Calculated properties

formula & symmetry & functional & enthalpy of formation [eV atom⁻¹] \\
\hline
Zn4Pd2Ba3 & C2/m & r2SCAN meta-GGA & -0.41 \\